Computed values

Task: estimate the DFT (PBE) result for the indium gallium aluminum oxide In₂GaAlO₆ (R3).
Answer: cell volume V (hexagonal axes) 336.7 Å³ and number of formula units Z 3